Within GFN1-xTB (tight binding), WTi3C4 [I4/mmm] is found to have a cell volume (16 atoms) of 151.0 Å³. Na2Ca2Ta3O10 [I4/mmm] was studied in DFT-r2SCAN, where its unit cell volume equals 443.0 Å³ and its number of atoms in the cell equals 34. Within SevenNet-0 (machine-learned potential), KNdSe2 [R-3m] (remark: not the ground state) is found to have a unit-cell volume (hexagonal axes, 12 atoms) of 380.8 Å³. Within DFT-PBEsol, ordered MgSn0.5Si0.5N2 [I-42m] is found to have a volume of the conventional unit cell of 193.5 Å³ and a number of atoms in the cell of 16. Within DFT-r2SCAN, Ce2Pt2Pb [P4/mbm] is found to have a unit cell volume (10 atoms) of 241.0 Å³ and a volume per atom of 24.10 Å³. Within DFT-r2SCAN, NiRuSbTe3 [P2_1] is found to have a conventional cell volume of 266.0 Å³ and a number of atoms in the cell of 12. Within DFT-r2SCAN, Sr4IrO6 [R-3c] is found to have a unit-cell volume (hexagonal axes, Z = 6) of 977.5 Å³. Ge3As4 [Fd-3m] was studied in OFR2, where its volume of the conventional unit cell equals 1229 Å³, its number of formula units Z equals 8 and its volume per atom equals 21.95 Å³. Within r2SCAN+rVV10, CaAs [P-62m] is found to have a volume of the unit cell (Z = 6) of 312.5 Å³ and a volume per atom of 26.04 Å³. Within DFT-PBEsol, InAlNSb [P3m1] is found to have a volume of the unit cell (8 atoms) of 155.9 Å³. Within DFT-HSE06, RbScO2 [I-42d] is found to have a unit cell volume (Z = 4) of 307.0 Å³ and a volume per atom of 19.19 Å³. LiLaGe2 [Pnma] was studied in DFT-PBEsol, where its cell volume equals 334.0 Å³ and its number of atoms in the cell equals 16. ordered Cd0.25Hg0.75S0.75Te0.25 [Pmn2_1] was studied in HSEsol, where its cell volume equals 431.3 Å³ and its number of atoms in the cell equals 16. Sr2ZnSeO6 [P63/mmc] was studied in DFT-r2SCAN, where its unit cell volume (Z = 2) equals 261.0 Å³ and its volume per atom equals 13.05 Å³. Within DFT-PBE, Na2Ca8Pb3Bi2 [I4/mmm] is found to have a unit cell volume (Z = 2) of 1119 Å³ and a volume per atom of 37.29 Å³. ordered MgMnSn0.5Si0.25Ge0.25 [Imm2] was studied in PET-OMat-S (machine-learned potential), where its unit-cell volume equals 427.6 Å³, its number of atoms in the cell equals 24 and its volume per atom equals 17.81 Å³. Within DFT-r2SCAN, Ni7Pd [Fm-3m] is found to have a unit-cell volume (32 atoms) of 358.1 Å³. CaNiAuSi2 [I-4m2] was studied in DFT-HSE06, where its unit cell volume equals 170.3 Å³ and its number of atoms in the cell equals 10. Within MACE-MPA-0 (machine-learned potential), LaInZnTe2Se [Pm] is found to have a unit cell volume of 417.4 Å³ and a number of atoms in the cell of 12. Within DFT-PBEsol, YGaAlN3 [Cm] is found to have a volume of the unit cell (Z = 4) of 314.2 Å³. Zn5Se4S [I-4] was studied in optB86b-vdW, where its conventional cell volume equals 445.8 Å³ and its number of formula units Z equals 2. Within DFT-r2SCAN, Sc9Sn3C2 [P-3m1] is found to have a unit cell volume (Z = 1) of 278.3 Å³. Within DFT-r2SCAN, K2NaLiZn2Te4 [C222] is found to have a cell volume of 602.2 Å³, a number of formula units Z of 2 and a volume per atom of 30.11 Å³. W5Mo [P-3m1] was studied in SevenNet-0 (machine-learned potential), where its cell volume equals 97.02 Å³ and its number of formula units Z equals 1. Within DFT-r2SCAN, cubic zirconium oxide sulfide is found to have a cell volume of 187.4 Å³ and a number of formula units Z of 4. Ti2PtCuAl2 [P-6m2] was studied in DFT-PBEsol, where its cell volume V equals 88.24 Å³ and its number of formula units Z equals 1. Within MACE-MPA-0 (machine-learned potential), Rb2KHg3Bi2 [R-3m] is found to have a volume of the unit cell (hexagonal axes, 24 atoms) of 957.7 Å³ and a volume per atom of 39.90 Å³. Within MACE-MPA-0 (machine-learned potential), TaWCrN3 [P3m1] is found to have a unit cell volume of 59.33 Å³ and a number of formula units Z of 1. WRe2 [Fmmm] was studied in SevenNet-0 (machine-learned potential), where its cell volume equals 185.2 Å³, its number of formula units Z equals 4 and its volume per atom equals 15.43 Å³. Within DFT-r2SCAN, MnCo2Ga4 [P4/mmm] is found to have a unit cell volume of 95.62 Å³ and a number of atoms in the cell of 7. Within r2SCAN+U, TiGe2O6 [P4_2/mnm] is found to have a unit cell volume (18 atoms) of 174.8 Å³ and a volume per atom of 9.710 Å³. In7P4As3 [R3m] was studied in PET-OMat-S (machine-learned potential), where its unit-cell volume (hexagonal axes) equals 1167 Å³ and its number of formula units Z equals 3.